Simulation summary

compound & symmetry & theory & frequency of the most intense IR-active phonon [cm-1] & integrated molar absorption coefficient of the strongest IR band [km/mol] & total infrared intensity [km/mol] & highest polar LO phonon frequency [cm-1] \\
\hline
GaF2 & C2/c & r²SCAN & 492 & 155 & 916 & 581 \\